Computed values

YGaI in P3̄m1 was studied in r2SCAN+rVV10, where its magnetic moment equals 0.00 μB/formula unit. RbBi₂IF₆ in C2 was studied in r2SCAN+rVV10, where its net magnetic moment equals 0.00 μB per formula unit. Within r2SCAN, Ti₃NbIr₂ in Cmmm is found to have a total spin moment of 0.00 μB per formula unit. LiNbCo₂ in Fm3̄m was studied in r2SCAN, where its net moment equals 0.00 μB/formula unit. Within r2SCAN+U, Fe₄SiO₅(PO₄)F in Pmn2₁ is found to have a total spin moment per formula unit of 0.00 μB. ZnMo₂S₇ in P4̄2₁m was studied in r2SCAN+rVV10, where its total magnetic moment equals 0.00 μB/formula unit. Ti8Sn in I4/mmm was studied in r2SCAN+rVV10 (remark: the magnetic order is undecided), where its magnetic moment equals 0.00 μB/formula unit. SrB₂O₃(OH)₂ in P31m was studied in r2SCAN+rVV10, where its total magnetic moment equals 0.00 μB per formula unit. Within r2SCAN, Ti₁₂Cr₁₂C₅ in F4̄3m is found to have a magnetic moment of 13.22 μB/formula unit. MnRh in Pnma was studied in r2SCAN, where its magnetic moment per formula unit equals 0.00 μB. Within r2SCAN, ScGe₃N₅ in P3m1 is found to have a total spin moment of 0.00 μB per formula unit. Within r2SCAN, c-Zr3N4 in I-43d is found to have a total spin moment per formula unit of 0.00 μB.